Simulation summary

| Formula | Space group | Case | Theory | Electron work function [eV] |
|---|---|---|---|---|
| CoPd8 | I4/mmm, #139 | (100) slab, terminated by 3 Pd, with CoPd2 beneath | r2SCAN meta-GGA | 4.60 |